Simulation summary

Compound	Space group	Method	Energy of formation [eV/atom]
BaNdCuO2(BO3)	P4bm	r2SCAN	-2.71